DFT results

crystal & space group & method & result \\
\hline
PdPtTe$_{2}$ & No. 164 & PET-OMAD-S (machine-learned potential) & unit cell volume (Z = 1) 85.54 Å³ \\
CaGeO3 perovskite & Pnma & AM05 & unit cell volume 208.0 Å³; number of atoms in the cell 20; volume per atom 10.40 Å³ \\
CaAg$_{4}$P$_{2}$ & No. 65 & HSE06 & unit cell volume 259.5 Å³; number of formula units Z 2 \\
CoFeCl$_{6}$ & No. 10 & r2SCAN+rVV10 & unit cell volume 345.3 Å³; number of atoms in the cell 16 \\